Calculated properties

LDA predicts that HfTiIr2Ag2Ga2 [P-4m2, No. 115] (remark: doubtful: it includes the strain energy of another functional's geometry) has a heat of formation of -0.40 eV per atom.
r²SCAN gives RbNiAs [P4/nmm, No. 129] a heat of formation of -0.39 eV per atom.
r²SCAN gives CaPt3P2F2 [C2/m, No. 12] a heat of formation of -1.75 eV per atom.
r²SCAN gives Sc8As3Te4Se [R-3m, No. 166] a heat of formation of -1.53 eV per atom.